r2SCAN run on Er2FeGa8 (P4/mmm) finished: plasma energy = 3.68 eV, square root of the mean-square Fermi velocity = 5.35 ×10⁵ m/s, ρ0λ product = 21.1 ×10⁻¹⁶ Ω m², lowest plasma frequency ωp = 3.58 eV, largest principal plasma frequency = 3.73 eV, product of resistivity and electron mean free path along the most favourable axis = 20.4 ×10⁻¹⁶ Ω m²
r2SCAN run on Pd4Se8Sn (F-43m) finished: plasma energy = 2.70 eV, square root of the mean-square Fermi velocity = 2.97 ×10⁵ m/s, ρ0λ product = 21.4 ×10⁻¹⁶ Ω m²
r2SCAN run on FeMnV6 (I4/mmm) finished: plasma energy = 3.89 eV, square root of the mean-square Fermi velocity = 3.30 ×10⁵ m/s, ρ0λ product = 11.5 ×10⁻¹⁶ Ω m², lowest plasma frequency ωp = 2.64 eV, largest principal plasma frequency = 4.38 eV, product of resistivity and electron mean free path along the most favourable axis = 9.13 ×10⁻¹⁶ Ω m²
r2SCAN run on CaLaRu2Sn2 (P4mm) finished: plasma energy = 2.39 eV, square root of the mean-square Fermi velocity = 3.03 ×10⁵ m/s, ρ0λ product = 26.6 ×10⁻¹⁶ Ω m², lowest plasma frequency ωp = 1.99 eV, largest principal plasma frequency = 2.57 eV, product of resistivity and electron mean free path along the most favourable axis = 23.5 ×10⁻¹⁶ Ω m²
r2SCAN run on HfNi6Ta (P-6m2) finished: plasma energy = 3.15 eV, square root of the mean-square Fermi velocity = 3.47 ×10⁵ m/s, ρ0λ product = 19.0 ×10⁻¹⁶ Ω m², lowest plasma frequency ωp = 2.58 eV, largest principal plasma frequency = 4.05 eV, product of resistivity and electron mean free path along the most favourable axis = 9.87 ×10⁻¹⁶ Ω m²
r2SCAN run on Au8GaY2 (Immm) finished: plasma energy = 4.90 eV, square root of the mean-square Fermi velocity = 7.24 ×10⁵ m/s, ρ0λ product = 16.0 ×10⁻¹⁶ Ω m², lowest plasma frequency ωp = 4.15 eV, largest principal plasma frequency = 5.38 eV, product of resistivity and electron mean free path along the most favourable axis = 13.6 ×10⁻¹⁶ Ω m²
r2SCAN run on P4Ru6Zr (P-6m2) finished: plasma energy = 2.87 eV, square root of the mean-square Fermi velocity = 3.34 ×10⁵ m/s, ρ0λ product = 22.0 ×10⁻¹⁶ Ω m², lowest plasma frequency ωp = 2.15 eV, largest principal plasma frequency = 3.93 eV, product of resistivity and electron mean free path along the most favourable axis = 12.4 ×10⁻¹⁶ Ω m²
r2SCAN run on CaMg2Sn2 (I4/mmm) finished: plasma energy = 3.23 eV, square root of the mean-square Fermi velocity = 6.18 ×10⁵ m/s, ρ0λ product = 31.1 ×10⁻¹⁶ Ω m², lowest plasma frequency ωp = 2.87 eV, largest principal plasma frequency = 3.40 eV, product of resistivity and electron mean free path along the most favourable axis = 29.1 ×10⁻¹⁶ Ω m²
r2SCAN run on As2Hf (P4/nmm) finished: plasma energy = 5.37 eV, square root of the mean-square Fermi velocity = 8.07 ×10⁵ m/s, ρ0λ product = 15.2 ×10⁻¹⁶ Ω m², lowest plasma frequency ωp = 2.66 eV, largest principal plasma frequency = 6.30 eV, product of resistivity and electron mean free path along the most favourable axis = 11.6 ×10⁻¹⁶ Ω m²
r2SCAN run on Co3IrLa2Si4 (P-4m2) finished: plasma energy = 3.27 eV, square root of the mean-square Fermi velocity = 3.92 ×10⁵ m/s, ρ0λ product = 19.2 ×10⁻¹⁶ Ω m², lowest plasma frequency ωp = 2.75 eV, largest principal plasma frequency = 4.11 eV, product of resistivity and electron mean free path along the most favourable axis = 12.9 ×10⁻¹⁶ Ω m²
r2SCAN run on LaRh6Si4 (P-6m2) finished: plasma energy = 3.43 eV, square root of the mean-square Fermi velocity = 4.64 ×10⁵ m/s, ρ0λ product = 20.4 ×10⁻¹⁶ Ω m², lowest plasma frequency ωp = 3.25 eV, largest principal plasma frequency = 3.78 eV, product of resistivity and electron mean free path along the most favourable axis = 17.6 ×10⁻¹⁶ Ω m²
r2SCAN run on Ba2Ca7Sr3 (P2/m) finished: plasma energy = 1.49 eV, square root of the mean-square Fermi velocity = 2.28 ×10⁵ m/s, ρ0λ product = 57.3 ×10⁻¹⁶ Ω m², lowest plasma frequency ωp = 1.15 eV, largest principal plasma frequency = 1.66 eV, product of resistivity and electron mean free path along the most favourable axis = 45.8 ×10⁻¹⁶ Ω m²
r2SCAN run on TeY5Zn2 (I4/mcm) finished: plasma energy = 1.87 eV, square root of the mean-square Fermi velocity = 2.39 ×10⁵ m/s, ρ0λ product = 37.0 ×10⁻¹⁶ Ω m², lowest plasma frequency ωp = 1.55 eV, largest principal plasma frequency = 2.39 eV, product of resistivity and electron mean free path along the most favourable axis = 23.8 ×10⁻¹⁶ Ω m²
r2SCAN run on ZrGa2Al (I-4m2) finished: plasma energy = 5.05 eV, square root of the mean-square Fermi velocity = 7.90 ×10⁵ m/s, ρ0λ product = 15.7 ×10⁻¹⁶ Ω m², lowest plasma frequency ωp = 4.68 eV, largest principal plasma frequency = 5.23 eV, product of resistivity and electron mean free path along the most favourable axis = 15.1 ×10⁻¹⁶ Ω m²
r2SCAN run on CaPdSi (Imm2) finished: plasma energy = 4.03 eV, square root of the mean-square Fermi velocity = 5.52 ×10⁵ m/s, ρ0λ product = 18.6 ×10⁻¹⁶ Ω m², lowest plasma frequency ωp = 2.72 eV, largest principal plasma frequency = 5.57 eV, product of resistivity and electron mean free path along the most favourable axis = 10.4 ×10⁻¹⁶ Ω m²
r2SCAN run on Ag5AlMg4 (P4/mmm) finished: plasma energy = 7.39 eV, square root of the mean-square Fermi velocity = 12.2 ×10⁵ m/s, ρ0λ product = 11.4 ×10⁻¹⁶ Ω m², lowest plasma frequency ωp = 7.12 eV, largest principal plasma frequency = 7.53 eV, product of resistivity and electron mean free path along the most favourable axis = 10.6 ×10⁻¹⁶ Ω m²
r2SCAN run on Ni2TiZr2 (P4/mbm) finished: plasma energy = 2.27 eV, square root of the mean-square Fermi velocity = 1.75 ×10⁵ m/s, ρ0λ product = 18.6 ×10⁻¹⁶ Ω m², lowest plasma frequency ωp = 1.68 eV, largest principal plasma frequency = 3.13 eV, product of resistivity and electron mean free path along the most favourable axis = 10.3 ×10⁻¹⁶ Ω m²
r2SCAN+U run on MnO4Yb (I4_1/amd) finished: plasma energy = 0.34 eV, square root of the mean-square Fermi velocity = 0.57 ×10⁵ m/s, ρ0λ product = 279 ×10⁻¹⁶ Ω m², lowest plasma frequency ωp = 0.26 eV, largest principal plasma frequency = 0.46 eV, product of resistivity and electron mean free path along the most favourable axis = 154 ×10⁻¹⁶ Ω m²
r2SCAN run on BePd6Sb2 (P-62m) finished: plasma energy = 4.18 eV, square root of the mean-square Fermi velocity = 6.48 ×10⁵ m/s, ρ0λ product = 19.0 ×10⁻¹⁶ Ω m², lowest plasma frequency ωp = 4.14 eV, largest principal plasma frequency = 4.25 eV, product of resistivity and electron mean free path along the most favourable axis = 17.7 ×10⁻¹⁶ Ω m²
r2SCAN+rVV10 run on AsBi (R3m) finished: plasma energy = 0.55 eV, square root of the mean-square Fermi velocity = 3.95 ×10⁵ m/s, ρ0λ product = 721 ×10⁻¹⁶ Ω m², lowest plasma frequency ωp = 0.46 eV, largest principal plasma frequency = 0.69 eV, product of resistivity and electron mean free path along the most favourable axis = 477 ×10⁻¹⁶ Ω m²
r2SCAN+U run on CoNiO4Rh (P4_122) finished: plasma energy = 0.83 eV, square root of the mean-square Fermi velocity = 0.86 ×10⁵ m/s, ρ0λ product = 64.2 ×10⁻¹⁶ Ω m², lowest plasma frequency ωp = 0.76 eV, largest principal plasma frequency = 0.96 eV, product of resistivity and electron mean free path along the most favourable axis = 49.5 ×10⁻¹⁶ Ω m²
r2SCAN run on ScCr2Pd9 (P4/mmm) finished: plasma energy = 3.17 eV, square root of the mean-square Fermi velocity = 2.49 ×10⁵ m/s, ρ0λ product = 14.1 ×10⁻¹⁶ Ω m², lowest plasma frequency ωp = 2.45 eV, largest principal plasma frequency = 3.47 eV, product of resistivity and electron mean free path along the most favourable axis = 12.5 ×10⁻¹⁶ Ω m²
r2SCAN run on Ca2Rh3CuSb4 (P-4m2) finished: plasma energy = 4.42 eV, square root of the mean-square Fermi velocity = 5.69 ×10⁵ m/s, ρ0λ product = 15.0 ×10⁻¹⁶ Ω m², lowest plasma frequency ωp = 3.23 eV, largest principal plasma frequency = 4.91 eV, product of resistivity and electron mean free path along the most favourable axis = 12.3 ×10⁻¹⁶ Ω m²
r2SCAN run on B12Gd (Fm-3m) finished: plasma energy = 4.45 eV, square root of the mean-square Fermi velocity = 8.63 ×10⁵ m/s, ρ0λ product = 22.8 ×10⁻¹⁶ Ω m²